Simulation summary

Calculations on a 2D sheet of ZrSeHI (bilayer, 0° twist, Se atop Zr) with HLE17 (remark: doubtful) yield a conduction band minimum below the vacuum level of 4.01 eV.
With r²SCAN, we obtain for amorphous ZnO–SnO2 (52 mol% ZnO, 48 mol% SnO2) (remark: a learned potential made the glass) a static dielectric constant ε_0 of 13.979.